Cs₃NiO₂(O₂) (space group #14) | r²SCAN+U | density: 4.22 g/cm³
PdPt₄Ni₃ (space group #139) | PBEsol+DMFT | largest lasting moment of a d shell in the paramagnet: 0.399 μB | largest instantaneous moment of a d shell: 1.073 μB | mass enhancement of the quasiparticles: 1.573
BaSrAg2Te2F2 (space group P4mm) | DFT-r2SCAN | refractive indices for light polarised (across c): 2.480 | refractive indices for light polarised (along c): 2.182
Ti₄AlN₄ (space group #87) | r²SCAN+rVV10 | density of states within about 0.2 eV of the Fermi level: 0.421 states/eV per atom
Ta₃CuZn₂ (space group #123) | DFT-r2SCAN | density: 13.24 g/cm³ | mean distance to the nearest neighbour: 2.770 Å | lattice constant a: 2.819 Å | lattice constant c: 11.63 Å | mean distance from the Ta site to its 12 nearest neighbours: 2.794 Å
beta-lithium aluminum hydride | r²SCAN with spin–orbit coupling | valence spin splitting: 0.00 meV | valence spin splitting coefficient α: 0.00 eV Å | conduction spin splitting: 0.00 meV | conduction spin splitting coefficient α: 0.00 eV Å
film of cubic VN (100) on tetragonal AgLaOS (001) | r²SCAN+rVV10 | shortest distance across: 2.26 Å
Cu₃NbSe₂S₂ (space group #35), at 300 kelvin | DFT-r2SCAN | median free path (heat carriers): 78 nm | median speed (heat carriers): 2.1 km/s | median lifetime (heat carriers): 33 ps
Th₁₁Ru₁₂C₁₈ (space group #217) | DFT-r2SCAN | formation energy: -0.39 eV per atom
HgCd3S2Te2 (space group P3m1), on the lattice of HgZn3S2Te2 | DFT-HSE06 | calculated smallest direct gap: 0.620 eV
ScTi₂Pd₉ (space group #123) | DFT-r2SCAN | bulk modulus: 184 GPa
film of rhombohedral Sb (0001) on cubic GaSb (111)A | r²SCAN+rVV10 (remark: this method failed a lab check: work of separation) | work of separation: 0.61 J/m²
Na3InCl6 (space group P-31c) | r²SCAN+rVV10 | vibrational free energy (50 K): 28 meV/atom | vibrational free energy (100 K): 23 meV/atom | vibrational free energy (200 K): 2 meV/atom | vibrational free energy (298 K): -31 meV/atom | vibrational free energy (600 K): -173 meV/atom | vibrational free energy (1000 K): -422 meV/atom
MoFe₃ (space group #123) | DFT-r2SCAN | mean Bader basin volume (Mo): 14.9 Å³ | mean Bader basin volume (Fe): 11.8 Å³
Sc₄Ag (space group #12) | DFT-r2SCAN | resistivity times mean free path along worst axis: 26.4 ×10⁻¹⁶ Ω m² | spin polarisation of current: -7 %
Y₆PdBr₁₀ (space group #2), conduction-band electrons | r²SCAN with spin–orbit coupling (remark: The undoped crystal's own electrons and holes change the coefficient by 10 μV/K or more up to 10¹⁹ per cm³ at 600 K and up to 10²⁰ at 900 K, and the second set's often at heavier doping and lower temperature too. Those values hang on the gap, and on giving electrons and holes the same relaxation time. r2SCAN usually makes a gap too narrow. HSE06 gives these bands a gap of 0.72 eV) | Seebeck coefficient at 600 K (doping 1e+18 per cm³): -322 μV/K | Seebeck coefficient at 600 K (doping 1e+19 per cm³): -419 μV/K | Seebeck coefficient at 600 K (doping 1e+20 per cm³): -248 μV/K | Seebeck coefficient at 600 K (doping 1e+21 per cm³): -83 μV/K
TaSn3S8 (space group P-3m1) | HSE06+D3(BJ) (remark: doubtful: it includes the strain energy of another functional's geometry) | formation energy: -0.71 eV per atom
WC-type ZrTe (101̄1)/cubic CdSe (110) contact | r²SCAN+rVV10 with HSE06 band edges (remark: this method failed a lab check: a barrier's change between two metals on one substrate) | electron barrier: -0.05 eV | hole barrier: 1.44 eV
KCaNb2O6F (space group Imma) | DFT-r2SCAN | hole mass (along b): 1.9 m_e | hole mass (along c): 2.5 m_e | hole mass (along a): 4.2 m_e
Rh₆Zn₅Sb (space group #71) | DFT-r2SCAN | plasma frequency: 5.13 eV | rms Fermi velocity: 6.82 ×10⁵ m/s | resistivity times mean free path: 13.6 ×10⁻¹⁶ Ω m² | lowest plasma frequency: 4.77 eV | highest plasma frequency: 5.34 eV | resistivity times mean free path along best axis: 12.7 ×10⁻¹⁶ Ω m²
Ba4TiP4 (space group P42/nmc) | r²SCAN+rVV10 | shear modulus: 18.8 GPa | Young's modulus: 49.5 GPa | Poisson ratio: 0.31 | density: 4.19 g/cm³ | hydrostatic bulk modulus: 44.2 GPa | universal anisotropy index: 0.59
Ag3VTe4 (space group P-43m) | r²SCAN+rVV10 | energy above hull: 105 meV/atom | cohesive energy: 3.20 eV/atom | density: 5.83 g/cm³ | formation energy with spin-orbit coupling: -0.140 eV/atom
Sc₂Te₃ (scandium(III) telluride) (space group #11), at 300 kelvin | r²SCAN+rVV10 | median free path (heat carriers): 49 nm | median speed (heat carriers): 1.9 km/s | median lifetime (heat carriers): 24 ps
Ti₃Ta₂C₄ (space group #164) | DFT-r2SCAN | magnetic moment: 0.00 μB per atom
LuTa₃O₉ (space group #62) | DFT-r2SCAN | rms displacement at 298 K (Lu, a): 0.061 Å | rms displacement at 298 K (Lu, b): 0.067 Å | rms displacement at 298 K (Lu, c): 0.073 Å | rms displacement at 298 K (Ta, a): 0.052 Å | rms displacement at 298 K (Ta, b): 0.055 Å | rms displacement at 298 K (Ta, c): 0.055 Å
K₂TaF₇ (potassium heptafluorotantalate) (space group #62) | DFT-r2SCAN | field gradient Vzz (Ta): 17.7 ×10²¹ V/m² | field gradient's asymmetry (Ta): 0.20 | quadrupole coupling size (Ta): 1360 MHz | highest NQR line (Ta): 290 MHz
Cu₃SbSe₄ (space group #121), zirconium replacing antimony, substituted fraction x = 1/4 | DFT-r2SCAN | substitution energy: -3.17 eV
Ir₂Au₃ (space group #129) | DFT-r2SCAN | magnetic moment: 0.00 μB per atom
BaCa₃Si₁₀O₆N₁₂ (space group #1) | DFT-r2SCAN (remark: signs depend on the cell's orientation) | piezoelectric stress coefficient (e31): -0.21 C/m² | piezoelectric stress coefficient (e32): 0.00 C/m² | piezoelectric stress coefficient (e33): -0.15 C/m² | piezoelectric stress coefficient (e34): -0.24 C/m² | piezoelectric stress coefficient (e35): -0.09 C/m² | piezoelectric stress coefficient (e36): -0.12 C/m²
alpha-boron oxide (space group #152), hole-type charge carriers | HSE06 with spin–orbit coupling (remark: The holes are so heavy that they may hop rather than move in bands, which the calculation assumes) | highest power factor over relaxation time (300 K): 15 ×10¹⁰ W/(m K² s) | highest power factor over relaxation time (600 K): 18 ×10¹⁰ W/(m K² s) | highest power factor over relaxation time (900 K): 20 ×10¹⁰ W/(m K² s)
Sr2Pt3AuGe4 (space group P-4m2) | DFT-r2SCAN | mean Bader charge (Sr): 1.43 e | mean Bader charge (Pt): -1.10 e | mean Bader charge (Au): -0.67 e | mean Bader charge (Ge): 0.28 e
Bi₂NiTcO₆ (space group #14) | r²SCAN+U | formation energy: -1.44 eV per atom